DFT results

1. 2H-MoSeS: r²SCAN + SOC (remark: The undoped crystal's own electrons and holes change the coefficient by 10 μV/K or more up to 10¹⁸ per cm³ at 900 K, and the second set's often at heavier doping and lower temperature too. Those values hang on the gap, and on giving electrons and holes the same relaxation time. r2SCAN usually makes a gap too narrow. HSE06 gives these bands a gap of 1.35 eV) Seebeck tensor component Saa at 600 K without doping -95 μV K⁻¹, Seebeck tensor component Saa at 900 K without doping -54 μV K⁻¹